First-principles data

| Compound | Space group | Case | Method | Remark | Result |
|---|---|---|---|---|---|
| monoclinic ZrO₂ | P2₁/c, No. 14 | Hf-vacancy pair (HfZr–VO) | PBE0 | at or just beyond a band edge in HSE06 | transition level above valence band (-1/-2) 5.69 eV; transition level below conduction band (-1/-2) 0.28 eV |
| tetragonal perovskite BaTiO₃ | - | Ru substituting for Ba (RuBa) | hybrid DFT (HSE06) | further charges may be stable; By its imaginary polar vibration the perfect crystal would distort at 0 K, and these numbers are for the undistorted form | transition level above valence band (+4/+2) 1.12 eV; transition level below conduction band (+4/+2) 2.23 eV; transition level above valence band (+2/+1) 1.79 eV; transition level below conduction band (+2/+1) 1.56 eV; transition level above valence band (+1/0) 2.22 eV; transition level below conduction band (+1/0) 1.13 eV |
| monoclinic HfMo₂O₈ | C2/c, No. 15 | Pm substituting for Hf (PmHf) | hybrid DFT (HSE06) | 4f levels left out | transition level above valence band (+1/0) 0.65 eV; transition level below conduction band (+1/0) 3.72 eV; transition level above valence band (0/-1) 0.83 eV; transition level below conduction band (0/-1) 3.55 eV |
| beta-Si₃N₄ | P6₃/m, No. 176 | interstitial O atom (Oᵢ) | hybrid DFT (HSE06) | the host may rearrange around O_i(-2) | transition level above valence band (0/-2) 2.48 eV; transition level below conduction band (0/-2) 3.30 eV |
| orthorhombic Sr₂GeO₄ | Fddd, No. 70 | O vacancy (VO) | r2SCAN with HSE06 band edges | further charges may be stable | transition level above valence band (+2/0) 2.48 eV; transition level below conduction band (+2/0) 2.75 eV |
| monoclinic CuNbO₃ | P2₁/c, No. 14 | Cu on the Nb site (CuNb) | hybrid DFT (HSE06) | - | transition level above valence band (-2/-3) 1.06 eV; transition level below conduction band (-2/-3) 0.76 eV |
| alpha-SnO | - | interstitial H atom (Hᵢ) | DFT (r2SCAN) | at or just beyond a band edge in HSE06 | transition level above valence band (+1/-1) 0.43 eV |
| Ba2BN2F | Pnma | F vacancy | hybrid DFT (HSE06) | - | transition level above valence band (+1/0) 2.36 eV; transition level below conduction band (+1/0) 1.33 eV; transition level above valence band (0/-1) 3.57 eV; transition level below conduction band (0/-1) 0.12 eV |
| α-SnSe | - | Se vacancy (VSe) | r2SCAN+rVV10 with HSE06 band edges | further charges may be stable | transition level above valence band (+2/0) 0.55 eV; transition level below conduction band (+2/0) 0.49 eV |
| orthorhombic PtF₄ | Fdd2, No. 43 | Tm substituting for Pt (TmPt) | r2SCAN with HSE06 band edges | further charges may be stable; 4f levels left out | transition level above valence band (0/-1) 1.44 eV; transition level below conduction band (0/-1) 1.99 eV |
| monoclinic Ba₂BiSbO₆ | C2/m, No. 12 | Pb substituting for Bi (PbBi) | hybrid DFT (HSE06) | - | transition level above valence band (+1/-1) 0.90 eV; transition level below conduction band (+1/-1) 1.91 eV |
| amorphous lanthanum-hafnium-oxygen (18.2 at.% La, 18.2 at.% Hf and 63.6 at.% O) | - | H substituting for O (HO), average over sites | DFT (r2SCAN) | the same calculation in HSE06 failed its lab check; a learned potential made the glass | transition level above valence band (+1/0) 3.66 eV; transition level above valence band (0/-1) 3.67 eV; transition level above valence band (+1/-1) 3.67 eV |
| monoclinic SrSn₂Cl₆·5H₂O | C2/c, No. 15 | In substituting for Sn (InSn) | r2SCAN+rVV10 with HSE06 band edges | - | transition level above valence band (+1/-1) 2.15 eV; transition level below conduction band (+1/-1) 2.67 eV |
| cubic Au₃NbTe₄ | P4̄3m, No. 215 | Au vacancy (VAu) | r2SCAN+rVV10 with HSE06 band edges | - | transition level above valence band (0/-1) 0.06 eV; transition level below conduction band (0/-1) 1.52 eV |
| Sb4(P2Se6)3 | P21/c | Sb vacancy, site 4e at 0.39 0.21 0.64 | r2SCAN+rVV10 with HSE06 band edges | further charges may be stable | transition level above valence band (+2/+1) 0.23 eV; transition level below conduction band (+2/+1) 1.84 eV; transition level above valence band (+1/-1) 0.67 eV; transition level below conduction band (+1/-1) 1.40 eV; transition level above valence band (-1/-3) 0.90 eV; transition level below conduction band (-1/-3) 1.17 eV |
| triclinic Ag₁₀Si₃S₁₁ | P1̄, No. 2 | Al substituting for Si (AlSi), crystallographic site 2i, (x, y, z) = (0.19, 0.18, 0.06) | hybrid DFT (HSE06) | - | transition level above valence band (0/-1) 0.16 eV; transition level below conduction band (0/-1) 1.85 eV |
| 2H-WSe₂ | - | C substituting for Se (CSe) | r2SCAN+rVV10 with HSE06 band edges | further charges may be stable | transition level above valence band (0/-1) 0.80 eV; transition level below conduction band (0/-1) 0.70 eV |
| orthorhombic Ba₄PtTi₂O₁₀ | Cmce, No. 64 | La substituting for Ba (LaBa), 8f site, fractional coordinates 0, 0.03, 0.36 | hybrid DFT (HSE06) | - | transition level above valence band (+1/-1) 2.63 eV; transition level below conduction band (+1/-1) 1.08 eV |
| wurtzite AlAs | P6₃mc, No. 186 | Ti substituting for Al (TiAl) | r2SCAN with HSE06 band edges | - | transition level above valence band (+1/0) 0.91 eV; transition level below conduction band (+1/0) 1.49 eV; transition level above valence band (0/-1) 1.70 eV; transition level below conduction band (0/-1) 0.70 eV |
| tetragonal ZnBeSe₂ | I4̄2d, No. 122 | Se on the Zn site (SeZn) | r2SCAN with HSE06 band edges | - | transition level above valence band (+2/+1) 0.21 eV; transition level below conduction band (+2/+1) 3.40 eV; transition level above valence band (+1/0) 0.78 eV; transition level below conduction band (+1/0) 2.83 eV; transition level above valence band (0/-1) 2.08 eV; transition level below conduction band (0/-1) 1.53 eV |
| AgIr(SO4)2 | C2/m | Ir vacancy | hybrid DFT (HSE06) | - | transition level above valence band (-2/-3) 1.31 eV; transition level below conduction band (-2/-3) 2.31 eV |
| rhombohedral Li₈PbO₆ | R3̄, No. 148 | Cr substituting for Li (CrLi) | DD-RSH-CAM | further charges may be stable | transition level above valence band (+4/+3) 0.32 eV; transition level below conduction band (+4/+3) 5.53 eV; transition level above valence band (+3/+2) 3.62 eV; transition level below conduction band (+3/+2) 2.24 eV; transition level above valence band (+2/+1) 3.71 eV; transition level below conduction band (+2/+1) 2.14 eV |
| half-Heusler TaRuSb | - | Te substituting for Sb (TeSb) | r2SCAN with HSE06 band edges | further charges may be stable | transition level above valence band (+1/0) 1.29 eV; transition level below conduction band (+1/0) 0.01 eV |
| tetragonal LaZnSbO | P4/nmm, No. 129 | Al substituting for Zn (AlZn) | hybrid DFT (HSE06) | - | transition level above valence band (+1/0) 0.58 eV; transition level below conduction band (+1/0) 0.00 eV |
| wurtzite AlN | P6₃mc, No. 186 | Al on the N site (AlN) | r2SCAN with HSE06 band edges | - | transition level above valence band (+1/0) 3.70 eV; transition level below conduction band (+1/0) 1.90 eV; transition level above valence band (0/-1) 4.16 eV; transition level below conduction band (0/-1) 1.44 eV; transition level above valence band (-1/-2) 4.80 eV; transition level below conduction band (-1/-2) 0.80 eV |
| tetragonal LaAgOTe | P4/nmm, No. 129 | interstitial H atom (Hᵢ) | r2SCAN with HSE06 band edges | further charges may be stable | transition level above valence band (+1/-1) 1.04 eV; transition level below conduction band (+1/-1) 1.35 eV |
| orthorhombic BaMgF₄ | Cmc2₁, No. 36 | O substituting for F (OF), site at 0 0.48 0.35, multiplicity 4, Wyckoff letter a | r2SCAN with HSE06 band edges | - | transition level above valence band (+2/+1) 0.78 eV; transition level below conduction band (+2/+1) 8.53 eV; transition level above valence band (+1/0) 1.91 eV; transition level below conduction band (+1/0) 7.41 eV; transition level above valence band (0/-1) 4.32 eV; transition level below conduction band (0/-1) 5.00 eV |
| tetragonal BaLa₂Sc₂O₇ | P4₂/mnm, No. 136 | K substituting for Ba (KBa) | DD-RSH-CAM | further charges may be stable | transition level above valence band (0/-1) 1.52 eV; transition level below conduction band (0/-1) 5.03 eV |
| monoclinic Cu₂Al₂TeSe₃ | C2, No. 5 | Al on the Cu site (AlCu) | hybrid DFT (HSE06) | - | transition level above valence band (+2/0) 1.29 eV; transition level below conduction band (+2/0) 0.80 eV |
| hexagonal NaPO₃NH₃ | P6₃, No. 173 | N on the O site (NO) | hybrid DFT (HSE06) | - | transition level above valence band (+1/0) 1.48 eV; transition level below conduction band (+1/0) 5.58 eV; transition level above valence band (0/-1) 2.19 eV; transition level below conduction band (0/-1) 4.88 eV |
| tetragonal CuAl₃P₂Se₂ | P4̄m2, No. 115 | Al on the Cu site (AlCu) | r2SCAN with HSE06 band edges | further charges may be stable | transition level above valence band (+2/0) 1.61 eV; transition level below conduction band (+2/0) 0.30 eV |
| orthorhombic SrY₂O₄ | Pnma, No. 62 | native Y interstitial (Yᵢ) | hybrid DFT (HSE06) | - | transition level above valence band (+3/+2) 4.54 eV; transition level below conduction band (+3/+2) 0.80 eV |